DFT results

- Sn4As3 in R-3m: r2SCAN+rVV10 unscreened plasma energy of free electrons 5.18 eV, least unscreened plasma energy over polarisations 3.87 eV, lowest plasmon 15.72 eV, plasmonic quality −ε1/ε2 at 633 nm 0.41, sunlight absorbed by an opaque piece 28 %, daylight through a 10 nm film 8 %
- Hg3As4O12I2 in P-1, start: r²SCAN: GW (G0W0@r2SCAN) computed band gap 3.04 eV
- AcPO4 in P2_1/c: DFT-r2SCAN energy above hull 0.0 meV/atom, cohesive energy 6.38 eV/atom, density 6.45 g/cm³, formation energy with spin-orbit coupling -3.329 eV/atom
- Zn5Ag2Y in Immm: DFT-r2SCAN volume 17.6 Å³ per atom